First-principles data

GdY15O24 (space group C2), at 600 K / r2SCAN meta-GGA / median free path (heat carriers): 57 nm / median speed (heat carriers): 3.4 km/s / median lifetime (heat carriers): 13 ps
pyrochlore Tm₂Ru₂O₇, temp. 300 K / r2SCAN meta-GGA / median free path (heat carriers): 72 nm / median speed (heat carriers): 3.1 km/s / median lifetime (heat carriers): 23 ps
K4HgAs2 (space group R-3m), at 300 K / r2SCAN+rVV10 / median free path (heat carriers): 21 nm / median speed (heat carriers): 1.6 km/s / median lifetime (heat carriers): 12 ps
Sc₆TeO₁₂ (space group R-3), temp. 600 K / r2SCAN meta-GGA / median free path (heat carriers): 25 nm / median speed (heat carriers): 4.4 km/s / median lifetime (heat carriers): 4.5 ps
PrBS₃ (space group Pna2₁), temp. 300 K / r2SCAN meta-GGA / median free path (heat carriers): 31 nm / median speed (heat carriers): 2.6 km/s / median lifetime (heat carriers): 10 ps
BiTeO₄ (space group C2), temp. 600 K / r2SCAN meta-GGA / median free path (heat carriers): 1.3 nm / median speed (heat carriers): 1.6 km/s / median lifetime (heat carriers): 1.2 ps
molybdenum dioxide (space group Fm-3m), temp. 600 K / r2SCAN+U / median free path (heat carriers): 21 nm / median speed (heat carriers): 5.0 km/s / median lifetime (heat carriers): 4.3 ps
Zn₂Al₃CrO₈ (space group R-3m), temp. 300 K / r2SCAN+U / median free path (heat carriers): 130 nm / median speed (heat carriers): 4.4 km/s / median lifetime (heat carriers): 27 ps